DFT results

* Ti₂Pt₃Al (Cmmm, No. 65): DFT (r2SCAN) states at the Fermi level 0.68 per eV per atom
* La₂Co₂Ga₂C (C2/m, No. 12): DFT (r2SCAN) states at the Fermi level 0.46 per eV per atom
* Sc2HfCo (Pnma): DFT (r2SCAN) states at the Fermi level 0.97 per eV per atom
* NaMg₄Pd₅ (P4/mmm, No. 123): DFT (r2SCAN) states at the Fermi level 0.26 per eV per atom
* Sr₂RhAu (Amm2, No. 38): DFT (r2SCAN) states at the Fermi level 0.26 per eV per atom
* Ba₃Bi₂MnO₉ (P3̄m1, No. 164): r2SCAN+U states at the Fermi level 0.074 per eV per atom
* LiAc₂PtO₆ (P2₁/c, No. 14): DFT (r2SCAN) states at the Fermi level 0.52 per eV per atom
* Y₂Ru₂Sn (C2/c, No. 15): DFT (r2SCAN) states at the Fermi level 0.28 per eV per atom